DFT results

- Y2VO4(PO4) [I-4m2], holes: r²SCAN+SOC highest power factor over relaxation time (300 K) 11 ×10¹⁰ W/(m K² s), highest power factor over relaxation time (600 K) 23 ×10¹⁰ W/(m K² s), highest power factor over relaxation time (900 K) 32 ×10¹⁰ W/(m K² s)
- BiBaNa [P-62m], negative charge carriers (e⁻): HSE06+SOC highest power factor over relaxation time (with a coefficient of at least 100 microvolt per K, 300 K) 1.0 ×10¹⁰ W/(m K² s), highest power factor over relaxation time (with a coefficient of at least 100 microvolt per K, 600 K) 2.9 ×10¹⁰ W/(m K² s), highest power factor over relaxation time (with a coefficient of at least 100 microvolt per K, 900 K) 16 ×10¹⁰ W/(m K² s)
- GeSiS<sub>3</sub> [P2<sub>1</sub>/c], negative charge carriers (e⁻): r²SCAN+SOC highest power factor over relaxation time (300 K) 3.1 ×10¹⁰ W/(m K² s), highest power factor over relaxation time (600 K) 8.9 ×10¹⁰ W/(m K² s), highest power factor over relaxation time (900 K) 15 ×10¹⁰ W/(m K² s)
- Bi<sub>4</sub>Sr<sub>3</sub>BaO<sub>12</sub> [P1], p-type transport: HSE06+SOC highest power factor over relaxation time (300 K) 19 ×10¹⁰ W/(m K² s), highest power factor over relaxation time (600 K) 45 ×10¹⁰ W/(m K² s), highest power factor over relaxation time (900 K) 62 ×10¹⁰ W/(m K² s)
- C<sub>7</sub>H<sub>5</sub>KOS [C2/c], negative charge carriers (e⁻): HSE06+SOC highest power factor over relaxation time (300 K) 3.7 ×10¹⁰ W/(m K² s), highest power factor over relaxation time (600 K) 6.7 ×10¹⁰ W/(m K² s), highest power factor over relaxation time (900 K) 8.2 ×10¹⁰ W/(m K² s)
- Al(OH)<sub>2</sub>Cl·2H<sub>2</sub>O [C2/c], p-type transport: r²SCAN+SOC (remark: The holes are so heavy that they may hop rather than move in bands, which the calculation assumes) highest power factor over relaxation time (300 K) 5.8 ×10¹⁰ W/(m K² s), highest power factor over relaxation time (600 K) 3.9 ×10¹⁰ W/(m K² s), highest power factor over relaxation time (900 K) 3.3 ×10¹⁰ W/(m K² s)
- V<sub>2</sub>CdO<sub>6</sub> [C2/m], negative charge carriers (e⁻): r²SCAN+SOC highest power factor over relaxation time (300 K) 13 ×10¹⁰ W/(m K² s), highest power factor over relaxation time (600 K) 24 ×10¹⁰ W/(m K² s), highest power factor over relaxation time (900 K) 28 ×10¹⁰ W/(m K² s)
- YAgC<sub>2</sub>O<sub>6</sub> [C2/c], p-type transport: HSE06+SOC (remark: The holes are so heavy that they may hop rather than move in bands, which the calculation assumes) highest power factor over relaxation time (300 K) 6.5 ×10¹⁰ W/(m K² s), highest power factor over relaxation time (600 K) 5.8 ×10¹⁰ W/(m K² s), highest power factor over relaxation time (900 K) 4.6 ×10¹⁰ W/(m K² s)
- ZnCaGe [P-6m2], p-type transport: HSE06+SOC highest power factor over relaxation time (300 K) 1.5 ×10¹⁰ W/(m K² s), highest power factor over relaxation time (600 K) 3.9 ×10¹⁰ W/(m K² s)
- NiK<sub>2</sub>As<sub>2</sub> [Cmcm], negative charge carriers (e⁻): HSE06+SOC highest power factor over relaxation time (300 K) 14 ×10¹⁰ W/(m K² s), highest power factor over relaxation time (600 K) 37 ×10¹⁰ W/(m K² s), highest power factor over relaxation time (900 K) 64 ×10¹⁰ W/(m K² s)
- Ba3Sr3As4P2 [P-62m], electrons: r²SCAN+SOC (remark: The undoped crystal's own electrons and holes change the coefficient by 10 μV/K or more up to 10¹⁸ per cm³ at 600 K and up to 10¹⁹ at 900 K, and the second set's often at heavier doping and lower temperature too. Those values hang on the gap, and on giving electrons and holes the same relaxation time. r2SCAN usually makes a gap too narrow. HSE06 gives these bands a gap of 0.87 eV) highest power factor over relaxation time (with a coefficient of at least 100 microvolt per K, 300 K) 5.7 ×10¹⁰ W/(m K² s), highest power factor over relaxation time (with a coefficient of at least 100 microvolt per K, 600 K) 20 ×10¹⁰ W/(m K² s), highest power factor over relaxation time (with a coefficient of at least 100 microvolt per K, 900 K) 46 ×10¹⁰ W/(m K² s)
- wurtz-stannite MgCu<sub>2</sub>SiS<sub>4</sub>, negative charge carriers (e⁻): r²SCAN+SOC highest power factor over relaxation time (300 K) 15 ×10¹⁰ W/(m K² s), highest power factor over relaxation time (600 K) 36 ×10¹⁰ W/(m K² s), highest power factor over relaxation time (900 K) 51 ×10¹⁰ W/(m K² s)
- inverse perovskite PbSr<sub>3</sub>O, negative charge carriers (e⁻): HSE06+SOC highest power factor over relaxation time (300 K) 6.3 ×10¹⁰ W/(m K² s), highest power factor over relaxation time (600 K) 11 ×10¹⁰ W/(m K² s), highest power factor over relaxation time (900 K) 22 ×10¹⁰ W/(m K² s)
- Ga<sub>4</sub>GeSb<sub>2</sub>Te [I-42m], p-type transport: HSE06+SOC highest power factor over relaxation time (300 K) 4.7 ×10¹⁰ W/(m K² s), highest power factor over relaxation time (600 K) 17 ×10¹⁰ W/(m K² s), highest power factor over relaxation time (900 K) 36 ×10¹⁰ W/(m K² s)
- chalcopyrite AlCuTe<sub>2</sub>, p-type transport: HSE06+SOC highest power factor over relaxation time (with a coefficient of at least 100 microvolt per K, 600 K) 19 ×10¹⁰ W/(m K² s)
- Ge2TeSe [R-3m], holes: r²SCAN+SOC (remark: The undoped crystal's own electrons and holes change the coefficient by 10 μV/K or more up to 10¹⁸ per cm³ at 600 K and up to 10¹⁹ at 900 K, and the second set's often at heavier doping and lower temperature too. Those values hang on the gap, and on giving electrons and holes the same relaxation time. r2SCAN usually makes a gap too narrow. HSE06 gives these bands a gap of 0.44 eV) highest power factor over relaxation time (with a coefficient of at least 100 microvolt per K, 300 K) 4.2 ×10¹⁰ W/(m K² s)